Computed values

CsCdGaP2 [No. 12] by DFT-PBEsol -> volume of the unit cell (Z = 4) 551.6 Å³
Ag<sub>2</sub>CdPbS<sub>3</sub>Te [Cm, monoclinic] by DFT-r2SCAN -> unit cell volume (16 atoms) 437.8 Å³, volume per atom 27.36 Å³
Na<sub>4</sub>U<sub>3</sub>HfN<sub>8</sub> [R-3m, rhombohedral] by DFT-r2SCAN -> conventional cell volume (hexagonal axes) 690.2 Å³, number of atoms in the cell 48
Sr2Mg16In [Cm] by DFT-r2SCAN -> unit-cell volume (Z = 2) 964.1 Å³
Sr<sub>2</sub>YCu<sub>2</sub>CoO<sub>7</sub> [Fmmm, orthorhombic] by r²SCAN+U -> cell volume 1342 Å³, number of formula units Z 8, volume per atom 12.90 Å³
PdAg<sub>7</sub> [Fm-3m, cubic] by MACE-MPA-0 (machine-learned potential) -> unit cell volume 562.7 Å³, number of formula units Z 4, volume per atom 17.58 Å³
Th<sub>2</sub>IrBr<sub>2</sub> [R-3m, rhombohedral] by r²SCAN+rVV10 -> cell volume (hexagonal axes) 455.4 Å³, number of formula units Z 3
1T-SnSe<sub>2</sub> by r²SCAN+rVV10 -> conventional cell volume 78.99 Å³, number of formula units Z 1
AgCd<sub>2</sub>AlSe<sub>4</sub> [I-42m, tetragonal] by DFT (LDA) -> volume of the unit cell (Z = 2) 400.8 Å³, volume per atom 25.05 Å³
L12 Zr<sub>3</sub>In by r²SCAN+rVV10 -> cell volume 88.04 Å³, number of formula units Z 1
Ba2Cu [C2/m] by DFT-r2SCAN -> cell volume V (Z = 2) 242.5 Å³, volume per atom 40.42 Å³
ScWGe2 [No. 58] by DFT-r2SCAN -> unit cell volume 832.3 Å³, number of atoms in the cell 48, volume per atom 17.34 Å³